Calculated properties

Ra2BiScO6 (space group Fm-3m) / r²SCAN / average Bader volume per Ra atom 24.8 Å³ / average Bader volume per Bi atom 12.1 Å³ / average Bader volume per Sc atom 8.4 Å³ / average Bader volume per O atom 13.7 Å³
PdIn2 (space group I4/mcm), +0.8% isotropic strain within the (100) plane / GGA-PBEsol / min. optical phonon freq. at Γ (imag. as negative) 76.48 cm^-1